DFT results

1. CaIr2Ga2 (space group #139): DFT (r2SCAN) energy above hull 0.0 meV/atom, cohesive energy 5.06 eV/atom, states at Fermi level 0.23 per eV per atom, unenhanced Sommerfeld coefficient 2.75 mJ/(mol K²), density 10.33 g/cm³, formation energy with spin-orbit coupling -0.639 eV/atom